Calculated properties

## Ba3MoO6 (P21/c, #14), negative charge carriers (e⁻)
r2SCAN + SOC results
S (300 K, doping 1e+18 cm⁻³): -548 uV/K
S (300 K, doping 1e+19 cm⁻³): -355 uV/K
S (300 K, doping 1e+20 cm⁻³): -187 uV/K
S (300 K, doping 1e+21 cm⁻³): -64 uV/K

## ordered Mg0.125Zn0.875O (Cm, #8), negative charge carriers (e⁻)
r2SCAN + SOC results
S (300 K, doping 1e+18 cm⁻³): -304 uV/K
S (300 K, doping 1e+19 cm⁻³): -129 uV/K
S (300 K, doping 1e+20 cm⁻³): -35 uV/K

## olivine-type LiScSiO4, hole-type charge carriers
HSE06 + SOC results
S (300 K, doping 1e+18 cm⁻³): 757 uV/K
S (300 K, doping 1e+19 cm⁻³): 559 uV/K
S (300 K, doping 1e+20 cm⁻³): 361 uV/K
S (300 K, doping 1e+21 cm⁻³): 163 uV/K

## thenardite-type cadmium orthosilicate, negative charge carriers (e⁻)
HSE06 + SOC results
S (300 K, doping 1e+18 cm⁻³): -350 uV/K
S (300 K, doping 1e+19 cm⁻³): -166 uV/K
S (300 K, doping 1e+20 cm⁻³): -46 uV/K

## melilite-type barium magnesium disilicate, negative charge carriers (e⁻)
r2SCAN + SOC results
S (300 K, doping 1e+18 cm⁻³): -401 uV/K
S (300 K, doping 1e+19 cm⁻³): -210 uV/K
S (300 K, doping 1e+20 cm⁻³): -66 uV/K

## Au3SnP7 (P21/m), holes
HSE06 + SOC results
S (300 K, doping 1e+18 cm⁻³): 470 uV/K
S (300 K, doping 1e+19 cm⁻³): 277 uV/K
S (300 K, doping 1e+20 cm⁻³): 118 uV/K
S (300 K, doping 1e+21 cm⁻³): 23 uV/K

## Bi2Ge3Te6 (R3m), electrons
r2SCAN + SOC results
remark: The undoped crystal's own electrons and holes change the coefficient by 10 μV/K or more up to 10²⁰ per cm³ at 300 K, up to 10²⁰ at 600 K and up to 10²¹ at 900 K, and the second set's often at heavier doping and lower temperature too. Those values hang on the overlap, and on giving electrons and holes the same relaxation time. r2SCAN can close a real gap. HSE06 gives these bands no gap
S (300 K, doping 1e+18 cm⁻³): -9 uV/K
S (300 K, doping 1e+19 cm⁻³): -17 uV/K
S (300 K, doping 1e+20 cm⁻³): -74 uV/K
S (300 K, doping 1e+21 cm⁻³): -38 uV/K

## zinc gallate spinel, negative charge carriers (e⁻)
HSE06 + SOC results
S (300 K, doping 1e+18 cm⁻³): -330 uV/K
S (300 K, doping 1e+19 cm⁻³): -148 uV/K
S (300 K, doping 1e+20 cm⁻³): -40 uV/K

## LaMgAuP2 (P3m1, #156), hole-type charge carriers
r2SCAN + SOC results
remark: The undoped crystal's own electrons and holes change the coefficient by 10 μV/K or more up to 10¹⁸ per cm³ at 600 K and up to 10¹⁹ at 900 K, and the second set's often at heavier doping and lower temperature too. Those values hang on the gap, and on giving electrons and holes the same relaxation time. r2SCAN usually makes a gap too narrow. HSE06 gives these bands a gap of 0.81 eV
S (300 K, doping 1e+18 cm⁻³): 431 uV/K
S (300 K, doping 1e+19 cm⁻³): 244 uV/K
S (300 K, doping 1e+20 cm⁻³): 102 uV/K
S (300 K, doping 1e+21 cm⁻³): 26 uV/K

## silver hexafluoroantimonate (Ia-3, #206), negative charge carriers (e⁻)
HSE06 + SOC results
S (300 K, doping 1e+18 cm⁻³): -419 uV/K
S (300 K, doping 1e+19 cm⁻³): -228 uV/K
S (300 K, doping 1e+20 cm⁻³): -76 uV/K

## Na2PdH2 (I4/mmm, #139), negative charge carriers (e⁻)
r2SCAN + SOC results
remark: The undoped crystal's own electrons and holes change the coefficient by 10 μV/K or more up to 10²⁰ per cm³ at 300 K, up to 10²⁰ at 600 K and up to 10²¹ at 900 K, and the second set's often at heavier doping and lower temperature too. Those values hang on the overlap, and on giving electrons and holes the same relaxation time. r2SCAN can close a real gap. HSE06 gives these bands no gap
S (300 K, doping 1e+18 cm⁻³): -28 uV/K
S (300 K, doping 1e+19 cm⁻³): -28 uV/K
S (300 K, doping 1e+20 cm⁻³): -27 uV/K
S (300 K, doping 1e+21 cm⁻³): -20 uV/K

## MgCdGe2As4 (I-4, #82), hole-type charge carriers
r2SCAN + SOC results
remark: The undoped crystal's own electrons and holes change the coefficient by 10 μV/K or more up to 10¹⁸ per cm³ at 900 K, and the second set's often at heavier doping and lower temperature too. Those values hang on the gap, and on giving electrons and holes the same relaxation time. r2SCAN usually makes a gap too narrow. HSE06 gives these bands a gap of 1.10 eV
S (300 K, doping 1e+18 cm⁻³): 383 uV/K
S (300 K, doping 1e+19 cm⁻³): 217 uV/K
S (300 K, doping 1e+20 cm⁻³): 114 uV/K
S (300 K, doping 1e+21 cm⁻³): 44 uV/K

## elpasolite Cs2NaBiF6, negative charge carriers (e⁻)
HSE06 + SOC results
S (300 K, doping 1e+18 cm⁻³): -581 uV/K
S (300 K, doping 1e+19 cm⁻³): -384 uV/K
S (300 K, doping 1e+20 cm⁻³): -196 uV/K
S (300 K, doping 1e+21 cm⁻³): -62 uV/K

## Ca4AsNSe (I4mm, #107), hole-type charge carriers
HSE06 + SOC results
S (300 K, doping 1e+18 cm⁻³): 431 uV/K
S (300 K, doping 1e+19 cm⁻³): 244 uV/K
S (300 K, doping 1e+20 cm⁻³): 110 uV/K
S (300 K, doping 1e+21 cm⁻³): 36 uV/K

## 3C-SiC (F-43m), holes
r2SCAN + SOC results
S (300 K, doping 1e+18 cm⁻³): 636 uV/K
S (300 K, doping 1e+19 cm⁻³): 438 uV/K
S (300 K, doping 1e+20 cm⁻³): 244 uV/K
S (300 K, doping 1e+21 cm⁻³): 78 uV/K

## BeZnGe2As4 (I-42m, #121), hole-type charge carriers
r2SCAN + SOC results
remark: The undoped crystal's own electrons and holes change the coefficient by 10 μV/K or more up to 10¹⁹ per cm³ at 300 K, up to 10²⁰ at 600 K and up to 10²⁰ at 900 K, and the second set's often at heavier doping and lower temperature too. Those values, of which some even have their sign reversed, hang on the gap, and on giving electrons and holes the same relaxation time. r2SCAN can close a real gap. HSE06 gives these bands a gap of 0.37 eV
S (300 K, doping 1e+18 cm⁻³): -37 uV/K
S (300 K, doping 1e+19 cm⁻³): 147 uV/K
S (300 K, doping 1e+20 cm⁻³): 98 uV/K
S (300 K, doping 1e+21 cm⁻³): 37 uV/K

## Zn2MoO4(SeO3) (P21, #4), negative charge carriers (e⁻)
HSE06 + SOC results
S (300 K, doping 1e+18 cm⁻³): -680 uV/K
S (300 K, doping 1e+19 cm⁻³): -483 uV/K
S (300 K, doping 1e+20 cm⁻³): -293 uV/K
S (300 K, doping 1e+21 cm⁻³): -133 uV/K

## BaCaSn (Pnma, #62), negative charge carriers (e⁻)
r2SCAN + SOC results
remark: The undoped crystal's own electrons and holes change the coefficient by 10 μV/K or more up to 10¹⁸ per cm³ at 600 K and up to 10¹⁹ at 900 K, and the second set's often at heavier doping and lower temperature too. Those values hang on the gap, and on giving electrons and holes the same relaxation time. r2SCAN usually makes a gap too narrow. HSE06 gives these bands a gap of 0.57 eV
S (300 K, doping 1e+18 cm⁻³): -368 uV/K
S (300 K, doping 1e+19 cm⁻³): -182 uV/K
S (300 K, doping 1e+20 cm⁻³): -59 uV/K
S (300 K, doping 1e+21 cm⁻³): -47 uV/K

## zirconium molybdate (P-3m1, #164), negative charge carriers (e⁻)
r2SCAN + SOC results
S (300 K, doping 1e+18 cm⁻³): -568 uV/K
S (300 K, doping 1e+19 cm⁻³): -372 uV/K
S (300 K, doping 1e+20 cm⁻³): -197 uV/K
S (300 K, doping 1e+21 cm⁻³): -71 uV/K

## ThNCl (P4/nmm), holes
r2SCAN + SOC results
S (300 K, doping 1e+18 cm⁻³): 706 uV/K
S (300 K, doping 1e+19 cm⁻³): 508 uV/K
S (300 K, doping 1e+20 cm⁻³): 310 uV/K
S (300 K, doping 1e+21 cm⁻³): 119 uV/K

## BaZrN2 (P4/nmm, #129), hole-type charge carriers
r2SCAN + SOC results
S (300 K, doping 1e+18 cm⁻³): 499 uV/K
S (300 K, doping 1e+19 cm⁻³): 306 uV/K
S (300 K, doping 1e+20 cm⁻³): 153 uV/K
S (300 K, doping 1e+21 cm⁻³): 87 uV/K

## Sr3Co(CN)3 (P63/m, #176), hole-type charge carriers
HSE06 + SOC results
S (300 K, doping 1e+18 cm⁻³): 773 uV/K
S (300 K, doping 1e+19 cm⁻³): 574 uV/K
S (300 K, doping 1e+20 cm⁻³): 375 uV/K
S (300 K, doping 1e+21 cm⁻³): 172 uV/K

## KLaSi(CN2)4 (P21212, #18), hole-type charge carriers
r2SCAN + SOC results
S (300 K, doping 1e+18 cm⁻³): 682 uV/K
S (300 K, doping 1e+19 cm⁻³): 484 uV/K
S (300 K, doping 1e+20 cm⁻³): 290 uV/K
S (300 K, doping 1e+21 cm⁻³): 112 uV/K

## LaMg3As3 (P63/mmc), electrons
HSE06 + SOC results
S (300 K, doping 1e+18 cm⁻³): -526 uV/K
S (300 K, doping 1e+19 cm⁻³): -330 uV/K
S (300 K, doping 1e+20 cm⁻³): -154 uV/K
S (300 K, doping 1e+21 cm⁻³): -40 uV/K

## NaPd3Si2 (Imm2, #44), negative charge carriers (e⁻)
r2SCAN + SOC results
remark: The undoped crystal's own electrons and holes change the coefficient by 10 μV/K or more up to 10²¹ per cm³ at 300 K, up to 10²¹ at 600 K and up to 10²¹ at 900 K, and the second set's often at heavier doping and lower temperature too. Those values hang on the overlap, and on giving electrons and holes the same relaxation time. HSE06 gives these bands no gap
S (300 K, doping 1e+18 cm⁻³): -9 uV/K
S (300 K, doping 1e+19 cm⁻³): -9 uV/K
S (300 K, doping 1e+20 cm⁻³): -9 uV/K
S (300 K, doping 1e+21 cm⁻³): -6 uV/K

## Zr2N2S (P63/mmc, #194), negative charge carriers (e⁻)
HSE06 + SOC results
S (300 K, doping 1e+18 cm⁻³): -448 uV/K
S (300 K, doping 1e+19 cm⁻³): -254 uV/K
S (300 K, doping 1e+20 cm⁻³): -93 uV/K
S (300 K, doping 1e+21 cm⁻³): -24 uV/K

## Sr4BiNTe (I4mm), holes
HSE06 + SOC results
S (300 K, doping 1e+18 cm⁻³): 383 uV/K
S (300 K, doping 1e+19 cm⁻³): 198 uV/K
S (300 K, doping 1e+20 cm⁻³): 74 uV/K
S (300 K, doping 1e+21 cm⁻³): 22 uV/K

## MgTa2S4 (Imm2, #44), negative charge carriers (e⁻)
HSE06 + SOC results
S (300 K, doping 1e+18 cm⁻³): -498 uV/K
S (300 K, doping 1e+19 cm⁻³): -305 uV/K
S (300 K, doping 1e+20 cm⁻³): -148 uV/K
S (300 K, doping 1e+21 cm⁻³): -53 uV/K

## K2Na(NH2)3 (P42/m, #84), hole-type charge carriers
r2SCAN + SOC results
remark: The holes are so heavy that they may hop rather than move in bands, which the calculation assumes
S (300 K, doping 1e+18 cm⁻³): 726 uV/K
S (300 K, doping 1e+19 cm⁻³): 528 uV/K
S (300 K, doping 1e+20 cm⁻³): 329 uV/K
S (300 K, doping 1e+21 cm⁻³): 132 uV/K

## SrAg2V4O12 (P4/nbm, #125), hole-type charge carriers
r2SCAN + SOC results
remark: The holes are so heavy that they may hop rather than move in bands, which the calculation assumes
S (300 K, doping 1e+18 cm⁻³): 723 uV/K
S (300 K, doping 1e+19 cm⁻³): 525 uV/K
S (300 K, doping 1e+20 cm⁻³): 329 uV/K
S (300 K, doping 1e+21 cm⁻³): 142 uV/K

## zirconium pyrophosphate (Pnnm, #58), negative charge carriers (e⁻)
HSE06 + SOC results
S (300 K, doping 1e+18 cm⁻³): -480 uV/K
S (300 K, doping 1e+19 cm⁻³): -284 uV/K
S (300 K, doping 1e+20 cm⁻³): -114 uV/K
S (300 K, doping 1e+21 cm⁻³): -59 uV/K

## Ba8Bi4OF2 (I4/mmm), electrons
r2SCAN + SOC results
remark: The undoped crystal's own electrons and holes change the coefficient by 10 μV/K or more up to 10¹⁹ per cm³ at 300 K, up to 10²⁰ at 600 K and up to 10²⁰ at 900 K, and the second set's often at heavier doping and lower temperature too. Those values, of which some even have their sign reversed, hang on the gap, and on giving electrons and holes the same relaxation time. r2SCAN usually makes a gap too narrow. HSE06 gives these bands a gap of 0.38 eV
S (300 K, doping 1e+18 cm⁻³): 54 uV/K
S (300 K, doping 1e+19 cm⁻³): -74 uV/K
S (300 K, doping 1e+20 cm⁻³): -60 uV/K